{"compound": "tetragonal ordered Mg1.5Hg0.5Pt", "space_group": "P4/mmm, tetragonal", "method": "DFT (r2SCAN)", "plasma energy ħω_p (r2SCAN) [eV]": 7.21, "line resistivity at 8 nm linewidth and 300 K (square cross-section, r2SCAN) [uOhm cm]": 14.8, "phonon contribution to the resistivity at 77 K (Ziman formula, r2SCAN meta-GGA) [uOhm cm]": 1.26, "r2SCAN Drude scattering time τ at 300 K [fs]": 15.5, "temperature coefficient of the phonon-limited resistivity at 300 K in r2SCAN [% per K]": 0.349, "ratio of the resistivity along the least conductive direction to that along the most conductive": 1.26}
{"compound": "orthorhombic Lu3S4", "space_group": "Cmmm, orthorhombic", "system": "spin-orbit: if heavy", "method": "the bands' velocities (r2SCAN, with PBEsol's spin-orbit correction)", "plasma energy ħω_p (r2SCAN) [eV]": 3.98}